HfZr₃Al₈ (space group R3m, rhombohedral) by r²SCAN -> volume of the unit cell (hexagonal axes) 628.9 Å³, number of formula units Z 3